First-principles data

Task: estimate the r²SCAN+rVV10 result for Ag2MgSiTe4 (I-42m).
Answer: B/G 3.42, vl 3.50 km s⁻¹, transverse sound velocity 1.61 km s⁻¹, vm 1.81 km s⁻¹, θD 172 K and κL,min 0.38 W/(m K)

Task: estimate the PET-OMAD-S (machine-learned potential) result for Ge3La4Se3Y2 (P-1).
Answer: bulk modulus B 59 GPa